Calculated properties

Compound; Space group; Case; Method; Result
(001)-oriented AgF₄Na surface; I4/mcm, tetragonal; top layer a half-occupied layer of Na, then 2 F; DFT-r2SCAN; outer atoms move out from slab middle (Na) -0.45 Å
Mg7Si8O22F2; Pnnm; -; DFT-HSE06; "calculated least direct gap 6.91 eV; calculated band gap with spin-orbit coupling 6.91 eV"